Calculated properties

When the tantalum self-interstitial (Ta_i) in Li2TaNbO6 in R3 is calculated with r2SCAN, against HSE06's band edges, the min(E_T − E_V, E_C − E_T) for the deepest defect level is 1.06 eV.
When an aluminum-for-titanium substitution (AlTi) in titanium nitride fluoride (TiNF) in Pmmn is calculated with a hydrogen-like model (on r2SCAN+rVV10's band mass) (remark: a hydrogen-like estimate), the min(E_T − E_V, E_C − E_T) for the deepest defect level is 0.00 eV and the energy of the defect's acceptor level (E_VBM = 0) is 0.00 eV.